First-principles data

Compound, Symmetry, Method, Remark, Result
Cu1 Li1 Mg1 Si2, "R3m, no. 160", PBE, -, cell volume (hexagonal axes) 245.9 Å³; number of atoms in the cell 15
L12 Pd3Sn, "Pm-3m, no. 221", revPBE, -, cell volume V (Z = 1) 67.16 Å³; volume per atom 16.79 Å³
SrZnPd2Ga, I-4m2, r2SCAN+rVV10, -, volume of the conventional unit cell (Z = 2) 198.8 Å³
Cu1 Ge2 In2 N5, "R-3m, no. 166", r2SCAN, -, "unit cell volume (hexagonal axes, Z = 3) 374.1 Å³"
Hf1 O4 Sn1, "Cmmm, no. 65", r2SCAN, -, cell volume (12 atoms) 148.2 Å³
ScGaGe2, I4/mmm, r2SCAN, -, unit cell volume (8 atoms) 141.2 Å³
Ag1 Ga1 Se2, "Pna2_1, no. 33", PET-OMAD-S (machine-learned potential), -, cell volume (16 atoms) 389.5 Å³; volume per atom 24.35 Å³
Hf3 O10 Zr2, "I4/mmm, no. 139", rSCAN, -, volume of the conventional unit cell 322.1 Å³; number of atoms in the cell 30
BaI2, R3m, r2SCAN+rVV10, -, cell volume V (hexagonal axes) 447.6 Å³; number of formula units Z 3
MgRhSeCl3, P21/m, r2SCAN+rVV10, -, unit cell volume (Z = 2) 256.0 Å³
zinc blende BePo, "F-43m, no. 216", r2SCAN, -, unit-cell volume 202.8 Å³; number of formula units Z 4; volume per atom 25.35 Å³
Be1 Mg2 Te6 Zn3, "P3m1, no. 156", r2SCAN, -, volume of the unit cell (Z = 1) 351.1 Å³; volume per atom 29.26 Å³
Ag2 Co1, "P-3m1, no. 164", EAM (force field), not the ground state, unit cell volume 45.56 Å³; number of atoms in the cell 3; volume per atom 15.19 Å³
Ag4 C2 Ti3, "P-3m1, no. 164", r2SCAN, -, unit cell volume (9 atoms) 130.6 Å³
Al2 C2 V3 W1, "P3m1, no. 156", r2SCAN, -, cell volume V 97.44 Å³; number of atoms in the cell 8
Ga1 Hf1 Ir6, "Fm-3m, no. 225", r2SCAN, -, cell volume V 473.6 Å³; number of atoms in the cell 32; volume per atom 14.80 Å³
Gd2 Mo2 O7, "I4_1/a, no. 88", r2SCAN+U, -, unit cell volume (Z = 4) 559.2 Å³
Pt1 Sr2 Zn1, "R3m, no. 160", PBEsol, -, volume of the conventional unit cell (hexagonal axes) 383.7 Å³; number of atoms in the cell 12
Y2In3BN6, Cm, r2SCAN, -, unit cell volume 349.5 Å³; number of formula units Z 2
O5 Sb2, "I-4, no. 82", r2SCAN, -, unit-cell volume (Z = 4) 499.2 Å³
CsCl-type LaAg, "Pm-3m, no. 221", rVV10, -, cell volume (Z = 1) 56.90 Å³
Hf2 N3 Na1, "P-3m1, no. 164", HSE06, -, unit cell volume (6 atoms) 75.74 Å³; volume per atom 12.62 Å³
Al5 In1 N6, "C2/m, no. 12", PBEsol, -, unit cell volume 217.4 Å³; number of formula units Z 2; volume per atom 9.058 Å³
Co1 In1 Ta1 Ti1, "P4mm, no. 99", PBEsol, -, volume of the conventional unit cell 63.61 Å³; number of atoms in the cell 4